Simulation summary

Q: What does r²SCAN give for Np2O5 (space group C2/c)?
A: The mean electron effective mass is 4.80 m_e.

Task: estimate the r²SCAN result for MgAs2O6 (space group P-31m).
Answer: mean electron effective mass 0.38 m_e

Q: What does r2SCAN+U give for SrLaMnFeO6 (space group Cm)?
A: The mean electron effective mass is 1.00 m_e.

Q: What does r²SCAN give for Sr(NO3)2 (space group Fdd2)?
A: The mean electron effective mass is 4.80 m_e.

Q: What does r2SCAN+U+rVV10 give for Li2SnVBr6 (space group R3)?
A: The mean electron effective mass is 2.50 m_e.

Q: What does r²SCAN give for Ag2TiGeO5 (space group Cmc2_1)?
A: The mean electron effective mass is 0.46 m_e.

Q: What does r²SCAN give for Ca2PaPuO8 (space group Cmmm)?
A: The mean electron effective mass is 8.30 m_e.

Q: What does r²SCAN give for CdMg4Se3Te2 (space group Cm)?
A: The mean electron effective mass is 0.19 m_e.

Q: What does r2SCAN+U+rVV10 give for NiPNO5 (space group Pmn2_1)?
A: The mean electron effective mass is 13.00 m_e.

Task: estimate the r²SCAN result for CsTlSeO3 (space group P-3m1).
Answer: mean electron effective mass 0.55 m_e

Task: estimate the r²SCAN result for NaAg2InF6 (space group P2_1/c).
Answer: mean electron effective mass 0.50 m_e

Q: What does r2SCAN+D3(BJ) give for ScOI (space group C2/m)?
A: The mean electron effective mass is 1.57 m_e.

Task: estimate the r2SCAN+rVV10 result for AuSe4S2Br2 (space group P-1).
Answer: mean electron effective mass 3.60 m_e

Q: What does r2SCAN+U give for BaSrFe4O8 (space group Cmc2_1)?
A: The mean electron effective mass is 39.00 m_e.

Q: What does r2SCAN+rVV10 give for C10H14N8O5 (space group Pmmn)?
A: The mean electron effective mass is 5.30 m_e.

Q: What does r²SCAN give for Rb2Li2ThO4 (space group C2/m)?
A: The mean electron effective mass is 0.53 m_e.

Task: estimate the r2SCAN+rVV10 result for (N2H5)4(P4O12) (space group P-1).
Answer: mean electron effective mass 0.85 m_e

Task: estimate the r²SCAN result for ordered K0.875Li0.125Si (space group Pa-3).
Answer: mean electron effective mass 1.20 m_e

Q: What does r2SCAN+rVV10 give for 2H-WTe2?
A: The mean electron effective mass is 0.46 m_e.

Q: What does r2SCAN+rVV10 give for Ba2MnHfSe5 (space group Cmc21)?
A: The mean electron effective mass is 0.50 m_e.

Q: What does PBEsol+D3(BJ) give for Li9Sb2As (space group Immm)?
A: The mean electron effective mass is 0.39 m_e.

Q: What does GGA-PBEsol give for CdIn2SiO6 (space group R-3)?
A: The mean electron effective mass is 0.20 m_e.

Experiment gives ZnInGaO4 (amorphous) an electron mass of 0.34 m_e.
Q: What does r²SCAN give for ZnInGaO4 (space group R3m)?
A: The mean electron effective mass is 0.23 m_e.

Q: What does r²SCAN give for Cs3SO4F (space group P-43m)?
A: The mean electron effective mass is 0.47 m_e.